Formula  Space group  Case  Theory  Result
delafossite AlAgO2  R-3m, No. 166  +1.5% strain along [11-20], no Poisson relaxation  HLE16  mean electron effective mass 0.48 electron masses
LiYSeTe  P3m1  -  PET-MAD-S 1.6 (machine-learned potential)  elastic constant C44 6.84 GPa; Poisson's ratio (Hill average) 0.327
Sr4NaSb3O12  P21/c, No. 14  at T = 300 K  DFT-r2SCAN  lattice thermal conductivity (a) 2.3 W/(m K); lattice thermal conductivity (b) 2.3 W/(m K); lattice thermal conductivity (c) 2.3 W/(m K)
Fm-3m PbTe(111) on F-43m GaAs(111)B, fit 2  -  -  r2SCAN+rVV10 with HSE06 band edges  valence offset (film less substrate) -0.837 eV; conduction offset (film less substrate) -1.76 eV
MgAg5Ga  P4/mmm  -  DFT-r2SCAN  interband ε2 (0.5 eV) 46; interband ε2 (0.75 eV) 27; interband ε2 (1 eV) 24; interband ε2 (1.25 eV) 19; interband ε2 (1.5 eV) 14; interband ε2 (2 eV) 6.7
Y5Co2Zn  I4/mcm  -  DFT-r2SCAN  states at the Fermi level 0.77 per eV per atom
MgFe2B4  Immm  -  DFT-r2SCAN  shear modulus 171 GPa; Young's modulus 399 GPa; Poisson ratio 0.16; density 5.01 g/cm³; hydrostatic bulk modulus 195 GPa; universal anisotropy index 0.16
SiTe2  P21/c  temperature: 300  Boltzmann equation in r2SCAN  mean lattice thermal conductivity in r2SCAN at 300 K 0.81 W/(m K); lattice thermal conductivity in its worst direction at 300 K by the Boltzmann equation in r2SCAN 0.57 W/(m K); ratio of the best direction's lattice thermal conductivity to the worst's at 300 K by the Boltzmann equation in r2SCAN 1.65; mean width of the phonons, as a share of their frequency, at 300 K by the Boltzmann equation in r2SCAN 1.04 %; share of the lattice thermal conductivity that is tunnelling between modes at 300 K by the Boltzmann equation in r2SCAN 15.56 %
Rh4Cu3BaO12  Im-3, No. 204  -  r2SCAN+U  plasma frequency 1.86 eV; rms Fermi velocity 2.10 ×10⁵ m/s; resistivity times mean free path 32.6 ×10⁻¹⁶ Ω m²; spin polarisation of current -100 %
ReTi2B2  P4/mbm, No. 127  -  DFT-r2SCAN  bulk modulus 263 GPa
In5Al3Sb8  Pm  neutral Sb vacancy (site 5 of 8), 32-atom cell  DFT-HSE06  calculated gap between filled and empty levels 0.000 eV
Mg4NiRh  I422  -  DFT-r2SCAN  interband ε2 (3 eV) 13; interband ε2 (5 eV) 3.7